| Compound | Symmetry | System | Method | Remark | Result |
|---|---|---|---|---|---|
| Ag2CaBa2 | P4/mbm, no. 127 | - | DFT-r2SCAN | - | Ba 5p orbital occupancy per atom 6.0; barium 5p band centre (filled states only, Fermi level at zero) -14.36 eV; Ag 4d orbital occupancy per atom 9.9; silver 4d band centre (filled states only, Fermi level at zero) -4.98 eV |
| ZrPt2Ni | P4/mmm | - | SCAN | doubtful: it includes the strain energy of another functional's geometry | enthalpy of formation -1.03 eV per atom |
| YSb3Se6 | P2_1/c, no. 14 | - | r2SCANh | - | V/N 30.0 Å3/atom |
| Os2AcSi2 | I4/mmm, no. 139 | - | DFT-r2SCAN | - | perceptual lightness L* 68; CIELAB a* -3; CIELAB yellow-blue coordinate b* -2; chroma C* 3 |
| AlPt7 | Fm-3m, no. 225 | neutral vacancy on the Al sublattice (V_Al), 32-atom host supercell, Al-rich regime | DFT-HSE06 | doubtful: it includes the strain energy of another functional's geometry | E_form 3.44 eV |
| TaCa2Na3O6 | Fddd, no. 70 | (001) face, film thickness 14.6 Å | DFT-HSE06 | - | surface ionisation energy 4.59 eV |
| Mg3AuRh4 | I4/mmm, no. 139 | - | DFT (LDA) | - | D(E) averaged from about 0.4 eV below to about 0.4 eV above E_F 0.780 states/eV per atom |
| Hg2(AsO4)F | C2/c | As vacancy, in equilibrium with the phases into which the crystal would decompose | r2SCAN with HSE06 band edges | further charges may be stable | E_form (E_F at midgap) 3.80 eV |
| SnLuSbO6 | P312, no. 149 | - | phonons at Γ and the response to a field (r2SCAN) | - | zero-frequency dielectric constant ε(0) given to AMSET 11.8; effective polar phonon energy 60 meV |
| Rh2HfY | P4/mmm, no. 123 | - | DFT-r2SCAN | - | real part ε_1 of the complex permittivity for 633 nm light -0.40; ε_2 at 633 nm 11 |
| IrV | Cmcm, no. 63 | - | PBEsol+DMFT | - | largest persistent d-electron local moment in the paramagnet 0.186 μ_B; largest instantaneous d-electron local moment 1.830 μ_B; quasiparticle mass enhancement 1.237 |
| V3Sr2O8 | C2/m, no. 12 | (31-1) face, terminated by O over O and V | r2SCAN+U | - | energy of occupied surface states above the valence band maximum 0.17 eV; direction-averaged surface stress (tensile positive) 0.4 N/m |
| GaNbScC | P-6m2, no. 187 | - | DFT-r2SCAN | - | perceptual lightness L* 77; CIELAB a* 1; CIELAB yellow-blue coordinate b* 3; chroma C* 4 |
| PtBi2CaO6 | R3, no. 146 | - | DFT-r2SCAN | - | average Bader volume per Ca atom 11.1 Å³; average Bader volume per Bi atom 19.4 Å³; average Bader volume per Pt atom 12.8 Å³; average Bader volume per O atom 13.2 Å³ |
| NbAlPb2O6 | Fm-3m, no. 225 | - | DFT-PBEsol | - | elastic stiffness coefficient c44 107.5 GPa; Poisson's ratio from the Hill-averaged bulk and shear moduli 0.280; v_L (polycrystal) 5.980 km s⁻¹; polycrystalline shear wave velocity 3.305 km s⁻¹; θ_D from the mean sound velocity 479.2 K |
| YNi4Pd | F-43m | - | DFT-r2SCAN | - | ε_2 at 0.5 eV excluding the intraband (Drude) term 73; ε_2 at 0.75 eV excluding the intraband (Drude) term 52; ε_2 at 1 eV excluding the intraband (Drude) term 54; ε_2 at 1.25 eV excluding the intraband (Drude) term 41; ε_2 at 1.5 eV excluding the intraband (Drude) term 34; ε_2 at 2 eV excluding the intraband (Drude) term 21 |
| CuCo8Hf3 | R3m, no. 160 | - | DFT-r2SCAN | - | spontaneous magnetization 0.72 T; spin polarisation at the Fermi level -53 % |
| TiNbCAs | P-3m1 | neutral Nb-on-As antisite, 32-atom cell | optB88-vdW | - | D(E) averaged from about 0.4 eV below to about 0.4 eV above E_F 0.390 states/eV per atom |
| RhSrGeN | P4/nmm, no. 129 | - | DFT-r2SCAN | - | V/N 17.8 Å3/atom |
| NbO2F (niobium dioxyfluoride) | Imma, no. 74 | - | DFT-r2SCAN | - | d_NN(Nb–O) 1.84 Å; d_NN(Nb–F) 1.96 Å |
| HfO2(011) (Pbca)/tetragonal TiAl(101) | - | - | r2SCAN+rVV10 | an idealized interface; this method failed its lab check | inverse areal capacitance of the interface with ions held fixed -1.0 m²/F; frozen-ion interfacial contribution to the equivalent oxide thickness -0.4 Å |
| In7Pt2Sr | I4/mmm, no. 139 | - | DFT-r2SCAN | - | wavelength of the dip in reflectivity 670 nm; reflectivity at the dip 64 % |
| SrV3O7 | Pnma | - | r2SCAN+U | - | splitting between the top valence band and the next same-spin band 0.00 eV |
| Li7CmO6 | P1, no. 1 | - | DFT-r2SCAN | - | theoretical bandgap 0.28 eV |